Computed values

Compound	Case	Method	Remark	Largest spin moment on one atom [μB]
NaCl-type gadolinium monosulfide	(1 1 0) slab, thickness t = 7.8 Å	PBEsol	not the ground state	6.825